DFT results

When the Ni-Co-Cu compound Ni<sub>5</sub>Co<sub>2</sub>Cu<sub>4</sub> (Cm) is calculated with MACE-MPA-0 (machine-learned potential), the unit cell volume (Z = 2) is 249.4 Å³. When Cu1 Li2 Ta1 Te4 (P4̄2m, No. 111) is calculated with r²SCAN, the unit cell volume is 260.1 Å³, the number of atoms in the cell is 8 and the volume per atom is 32.51 Å³. When the Co-Cu compound CoCu<sub>3</sub> (Cmme) is calculated with PBEsol, the unit cell volume is 178.8 Å³, the number of formula units Z is 4 and the volume per atom is 11.18 Å³. When the lithium zinc selenide Li<sub>2</sub>ZnSe<sub>2</sub> (P-4m2) is calculated with r2SCAN+rVV10, the unit cell volume (Z = 2) is 194.9 Å³. We ran PBE on Nb<sub>2</sub>MoZrHfN<sub>5</sub> (Imm2) and found that its unit cell volume (20 atoms) is 223.1 Å³. We ran PET-OMat-S (machine-learned potential) on Pt3Al (P4/mbm) and found that its unit cell volume (16 atoms) is 241.4 Å³. We ran r2SCANh on the potassium manganese sulfide KMnS<sub>2</sub> (P-1) and found that its unit cell volume is 625.2 Å³ and its number of formula units Z is 6. We ran PBE+U on the thallium iron titanium oxide TlFeTiO<sub>4</sub> (Pnma) and found that its unit cell volume (Z = 4) is 369.9 Å³ and its volume per atom is 13.21 Å³. When scheelite-type BaWO4 (I41/a) is calculated with r²SCAN, the unit cell volume (Z = 4) is 404.4 Å³. We ran r2SCAN+rVV10 on the barium telluride Ba<sub>2</sub>Te<sub>3</sub> (P-1) and found that its unit cell volume is 208.4 Å³, its number of atoms in the cell is 5 and its volume per atom is 41.67 Å³. We ran SevenNet-l3i5 (machine-learned potential) on the Hf-Nb-Ru-Ir compound Hf<sub>3</sub>Nb<sub>3</sub>Ru<sub>4</sub>Ir<sub>2</sub> (P4/mmm) and found that its unit cell volume is 201.8 Å³ and its number of atoms in the cell is 12. We ran SevenNet-l3i5 (machine-learned potential) on Y2CN2O2 (P63/mmc) and found that its unit cell volume is 199.8 Å³ and its number of formula units Z is 2. When the strontium tin oxide Sr<sub>6</sub>Sn<sub>2</sub>O (P2<sub>1</sub>/c) is calculated with r²SCAN, the unit cell volume is 590.9 Å³ and the number of atoms in the cell is 18. We ran LDA on the potassium strontium arsenide K<sub>5</sub>Sr<sub>2</sub>As<sub>3</sub> (I4/mmm) and found that its unit cell volume (20 atoms) is 660.2 Å³ and its volume per atom is 33.01 Å³. When the yttrium molybdenum oxide Y<sub>2</sub>Mo<sub>2</sub>O<sub>5</sub> (P4<sub>2</sub>/m) is calculated with r2SCAN+U, the unit cell volume (18 atoms) is 242.5 Å³. When HP1-silicon(IV) sulfide is calculated with rVV10, the unit cell volume (12 atoms) is 277.5 Å³. When In<sub>2</sub>SeS (P-3m1) is calculated with r2SCAN+rVV10, the unit cell volume is 223.6 Å³ and the number of formula units Z is 2. We ran SOGGA on the Mg-Sc-Pd-Zn compound Mg<sub>5</sub>ScPd<sub>3</sub>Zn<sub>3</sub> (Imm2) and found that its unit cell volume is 393.7 Å³ and its number of formula units Z is 2. We ran r²SCAN on the hafnium ruthenium telluride HfRuTe (F-43m) (remark: doubtful: two programs disagree under PBEsol) and found that its unit cell volume (12 atoms) is 244.8 Å³. When CuAlW2O8 (C2/c) is calculated with PBEsol, the unit cell volume is 498.5 Å³, the number of formula units Z is 4 and the volume per atom is 10.39 Å³. We ran r²SCAN on the zinc zirconium nitride ZnZr<sub>8</sub>N<sub>4</sub> (I4/m) and found that its unit cell volume is 421.5 Å³ and its number of atoms in the cell is 26. When the silver copper manganese oxide AgCuMn<sub>2</sub>O<sub>4</sub> (P-6m2) is calculated with PET-OMat-S (machine-learned potential) (remark: not the ground state), the unit cell volume (Z = 1) is 100.6 Å³. We ran optB86b-vdW on GdRh (Pm-3m) and found that its unit cell volume (2 atoms) is 40.36 Å³ and its volume per atom is 20.18 Å³. We ran r²SCAN on Cu3Ge (Pm-3m) and found that its unit cell volume is 49.52 Å³, its number of formula units Z is 1 and its volume per atom is 12.38 Å³.